DFT results

compound & space group & system & functional & remark & result \\
\hline
K3InAs2 & Ibam & - & r2SCAN+rVV10 & - & formation energy -0.60 eV per atom \\
CsRb$_{2}$Ga$_{9}$ & I$\bar{4}$m2 & - & r²SCAN & - & electron density of states mass 1.1 m_e; effective density of conduction states at 300 K 2.8e+19 per cm³; distance to the next conduction band 0.48 eV; hole mass 0.24 m_e; hole density of states mass 2.3 m_e; effective density of valence states at 300 K 8.9e+19 per cm³ \\
β-TaNO & P21/c & (100) surface, 9.8 Å film & SevenNet-l3i5 (machine-learned potential) & - & surface energy 1.23 J/m² \\
Y$_{3}$ScO$_{6}$ & Cmc2$_{1}$ & Y self-interstitial (Y$_{i}$) & HSE & further charges may be stable & transition level above valence band (+3/+2) 4.01 eV; transition level below conduction band (+3/+2) 1.38 eV; transition level above valence band (+2/+1) 4.79 eV; transition level below conduction band (+2/+1) 0.60 eV \\
Ba$_{2}$PdCuAl$_{6}$ & R$\bar{3}$m & - & r²SCAN & - & volume 22.8 Å³ per atom \\
MnCo$_{3}$B$_{4}$ & Pm & - & r²SCAN & - & mean Bader basin volume (Mn) 8.4 Å³; mean Bader basin volume (Co) 8.9 Å³; mean Bader basin volume (B) 6.9 Å³ \\
TlAlSe$_{2}$ & I4/mcm & CB electrons & HSE06 + SOC & - & Seebeck coefficient at 900 K (doping 1e+18 per cm³) -420 μV/K; Seebeck coefficient at 900 K (doping 1e+19 per cm³) -306 μV/K; Seebeck coefficient at 900 K (doping 1e+20 per cm³) -141 μV/K \\
ScZr$_{2}$TiN$_{4}$ & P2/m & - & r²SCAN & - & absorption of a small sphere in water (400 to 700 nm) 48 μm²/μm³; absorption of a small sphere in water (700 to 1350 nm) 2.3 μm²/μm³ \\
BaAg$_{2}$SiSe$_{2}$S$_{2}$ & C2 & - & r2SCAN+rVV10 & - & computed least direct gap 1.62 eV \\
LaMgPdGa2 & Imm2 & - & r²SCAN & metallic, and in good metals electrons carry most of the heat & bulk over shear modulus 2.35; longitudinal sound speed 4.35 km/s; transverse sound speed 2.26 km/s; mean sound speed 2.53 km/s; Debye temperature 274 K; minimum lattice thermal conductivity 0.65 W/(m K) \\
Ca$_{2}$ZnSe$_{2}$S & Cmc2$_{1}$ & temperature: 300 & GGA-PBEsol & - & lattice thermal conductivity in its best direction at 300 K by the Boltzmann equation in PBEsol 2.63 W/(m K); mean lattice thermal conductivity with one isotope of each element at 300 K by the Boltzmann equation in PBEsol 2.21 W/(m K); share of the heat-carrying phonons' scattering that is by four-phonon collisions at 300 K by the Boltzmann equation in PBEsol 12.1 %; free path beyond which half of the heat is carried at 300 K by the Boltzmann equation in PBEsol 22.3 nm; lattice thermal conductivity along a at 300 K by the Boltzmann equation in PBEsol 1.73 W/(m K); lattice thermal conductivity along b at 300 K by the Boltzmann equation in PBEsol 2.22 W/(m K) \\
CdHgSSe & P3m1 & - & LAK & doubtful: it includes the strain energy of another functional's geometry & formation energy -0.46 eV per atom \\